## amorphous germanium-tellurium-selenium (11 at.% Ge, 23 at.% Te and 66 at.% Se)
r²SCAN+rVV10 results
remark: a learned potential made the glass
density: 4.63 g/cm³

## pašavaite (Pd$_3$Pb$_2$Te$_2$)
r²SCAN results
permittivity at 633 nm (ε1): 5.0
permittivity at 633 nm (ε2): 18